First-principles data

Formula & Space group & Functional & Result \\
\hline
intermetallic PtNiAgCu₅ & Pmm2 & SevenNet-0 (machine-learned potential) & conventional cell volume 103.4 Å³; number of formula units Z 1; volume per atom 12.92 Å³ \\
lanthanum iridium germanide (LaIrGe₃) & I4mm & r2SCAN & unit-cell volume (10 atoms) 199.9 Å³ \\
BiK₂MoO₈P & Ibca & r2SCAN & unit cell volume 1736 Å³; number of formula units Z 8 \\
strontium zinc tantalum oxide (Sr₃ZnTa₂O₉) & P-3m1 & r2SCAN & unit cell volume (Z = 1) 194.1 Å³; volume per atom 12.94 Å³ \\
In₂S₅Si & P1 & r2SCAN & cell volume V (8 atoms) 221.7 Å³ \\
Ru & Im-3m & r2SCAN & unit cell volume (2 atoms) 27.96 Å³ \\
B₆BaO₁₀ & P2₁ & r2SCAN & unit cell volume (34 atoms) 287.0 Å³; volume per atom 8.440 Å³ \\
rutile F₂Zn & P4₂/mnm & r2SCAN & cell volume (6 atoms) 69.17 Å³; volume per atom 11.53 Å³ \\